Calculated properties

At the DFT-r2SCAN level, MgZrN₂ (magnesium zirconium nitride) (space group R3̄m) shows a ⟨V_Bader⟩(Mg) of 5.0 Å3, a ⟨V_Bader⟩(Zr) of 10.4 Å3 and a ⟨V_Bader⟩(N) of 15.3 Å3.
At the DFT-r2SCAN level, ScPtB₄ (scandium platinum boride) (space group Pbam) shows an Im ε_inter at ħω = 3 eV of 14 and an Im ε_inter at ħω = 5 eV of 7.9.